Computed values

Within r2SCAN+rVV10, Na<sub>3</sub>TaSe<sub>2</sub>S<sub>2</sub> [Fmm2] is found to have a hole effective mass along the c axis of 0.64 m_e, a b-axis hole mass m<sub>h</sub>,b of 0.64 m_e and a m*<sub>h</sub>,a of 1.8 m_e.
Within HSEsol, C<sub>4</sub>H<sub>10</sub>Br<sub>2</sub>CuN<sub>10</sub> [P-1] (at a pressure of 2 GPa) is found to have a highest spin magnetic moment among all atomic sites of 0.650 μ_B.
Within r2SCAN with HSE06 band edges, the Mg<sub>Al</sub> defect in olivine-type MgAl<sub>2</sub>S<sub>4</sub> (4a position with (x, y, z) = (0, 0, 0)) (remark: further charges may be stable) is found to have a number of singly occupied orbitals in the 0 charge state of 1 and a number of singly occupied orbitals in the -1 charge state of 0.00.
The V<sub>Ba</sub><sup>0</sup> defect (13-fold site) in Ba<sub>4</sub>Ni [Fdd2] (30-atom simulation cell) was studied in HSE06 hybrid DFT, where its density of electronic states g(E) within roughly 0.4 eV on either side of the Fermi level equals 0.803 states/eV per atom.
Within r2SCAN meta-GGA, the V<sub>Fe</sub><sup>0</sup> defect in Fe<sub>2</sub>Pd<sub>6</sub>B [Fm-3m] is found to have a vacancy-induced change in total magnetic moment of 4.17 μ_B.
The Nb<sub>Pt</sub><sup>0</sup> defect (next to 2 Nb and 10 Pt) in NbPt<sub>7</sub> [C2/m] (32-atom simulation cell) was studied in DFT (PBEsol), where its density of electronic states g(E) within roughly 0.4 eV on either side of the Fermi level equals 0.752 states/eV per atom.
BaSrIn [Pnma] was studied in r2SCAN meta-GGA, where its orbital-resolved DOS at E<sub>F</sub> for Ba 5d (eV⁻¹ per Ba atom) equals 0.93, its orbital-resolved DOS at E<sub>F</sub> for Sr 4d (eV⁻¹ per Sr atom) equals 0.82, its orbital-resolved DOS at E<sub>F</sub> for In 5s (eV⁻¹ per In atom) equals 0.023 and its orbital-resolved DOS at E<sub>F</sub> for In 5p (eV⁻¹ per In atom) equals 1.83.
Within DFT (PBEsol), Ir<sub>5</sub>Tl [Cmmm] (using the Pt<sub>5</sub>Tl cell parameters) is found to have a frequency of the lowest Γ-point optical mode (negative values denote imaginary frequencies) of 52.84 1/cm.